Be1 Li2 Si1 Te4 [I-4] / hybrid DFT (HSE06) / volume of the conventional unit cell 436.0 Å³ / number of atoms in the cell 16 / volume per atom 27.25 Å³
Co1 Mn1 Sn1 [P4/nmm] / DFT (r2SCAN) / volume of the unit cell (Z = 2) 99.36 Å³ / volume per atom 16.56 Å³
Ge1 Hf4 Si2 Zn1 [P-6m2] / DFT (r2SCAN) / volume of the conventional unit cell 157.9 Å³ / number of atoms in the cell 8
C2 Li1 O2 [I4/m] / DFT (r2SCAN) / cell volume V (Z = 4) 278.6 Å³
Hf1 P2 S6 [Fdd2] / DFT (r2SCAN) / unit cell volume 1992 Å³ / number of formula units Z 8 / volume per atom 27.67 Å³
F4 N2 V1 [P-1] / r²SCAN+D3(BJ) / unit cell volume (Z = 1) 106.6 Å³ / volume per atom 15.23 Å³
In2AlS4 [I-4] / DFT (r2SCAN) / cell volume 360.9 Å³ / number of atoms in the cell 14
Au1 Cu1 In2 Se4 [I-4] / DFT-PBEsol / cell volume 408.4 Å³ / number of formula units Z 2 / volume per atom 25.52 Å³
Ge1 Mg3 Rh3 [R-3m] / mBEEF / unit-cell volume (hexagonal axes, Z = 3) 331.3 Å³ / volume per atom 15.78 Å³
fluorite TiO2 / DFT-PBE / cell volume 113.0 Å³ / number of atoms in the cell 12
In3 Mo1 O7 [P2_1] / r²SCAN+U / volume of the conventional unit cell 266.9 Å³ / number of atoms in the cell 22 / volume per atom 12.13 Å³
CdO [Fm-3m] / DFT-PBEsol / cell volume (Z = 4) 103.2 Å³
CuNiMn2O6 [P1] / r²SCAN+U / conventional cell volume 95.40 Å³ / number of atoms in the cell 10
CoTcO3 [R3c] / r²SCAN+U / cell volume (hexagonal axes) 318.3 Å³ / number of atoms in the cell 30
AgMnTe4 [C2/m] / r²SCAN+rVV10 / unit cell volume (Z = 2) 327.7 Å³
AgSbTe3 [P21/m] / r²SCAN+rVV10 / cell volume 1144 Å³ / number of formula units Z 8
B4 N4 P4 Se3 [Cm] / DFT (r2SCAN) / unit cell volume (60 atoms) 1331 Å³
O3 Rb1 Re1 [Cmmm] / r²SCANh / volume of the unit cell (20 atoms) 268.0 Å³
Cd2 Hg1 Mg1 Te4 [Amm2] / DFT-PBE / unit cell volume 575.0 Å³ / number of atoms in the cell 16
Eu1 Hf2 N3 [P-3m1] / DFT (r2SCAN) / volume of the unit cell 77.82 Å³ / number of formula units Z 1
B2 TiNi [Pm-3m] / CHGNet 0.3.0 (machine-learned potential) / unit cell volume 27.13 Å³ / number of formula units Z 1
Tl2ScInS4 [P-3m1] / r²SCAN+rVV10 / cell volume 186.1 Å³ / number of formula units Z 1
La4SbTe2S [P2/m] / r²SCAN+rVV10 / unit cell volume (Z = 1) 255.3 Å³ / volume per atom 31.91 Å³
Se3 Y2 [R-3m] / r²SCAN+rVV10 / unit cell volume (hexagonal axes) 426.4 Å³ / number of atoms in the cell 15